crystal; space group; system; theory; remark; b-axis lattice thermal conductivity at 300 K (BTE, r2SCAN) with the atomic mass of one element changed [W/mK]; r²SCAN Boltzmann transport lattice thermal conductivity κ_lat along c at 300 K with an artificial mass for one element [W/mK]
Hf2InN; No. 194; temperature: 300, mass of: N, mass: 56.0; Boltzmann equation in r²SCAN, with N's mass set to 56; "without scattering by electrons; metallic, and in good metals electrons carry most of the heat; the lattice part leaves out scattering by electrons, so may be too high"; 16.30; 8.71